According to DFT-PBEsol, Ga2NSb (P-4m2, No. 115) (remark: without LO-TO splitting) has a highest zone-center phonon of 448 cm⁻¹. According to DFT-PBEsol, RbIF (I4/mmm) (remark: without LO-TO splitting) has a highest zone-center phonon of 272 cm⁻¹.